Calculated properties

| Crystal | Symmetry | System | Functional | Remark | Energy per atom referenced to the R3-ordered phase with 100% unlike pairs [meV per atom] |
|---|---|---|---|---|---|
| Mg2O6ScW | No. 146 | R3 order with 75% unlike pairs | SOGGA | doubtful: it includes the strain energy of another functional's geometry | 3.622 |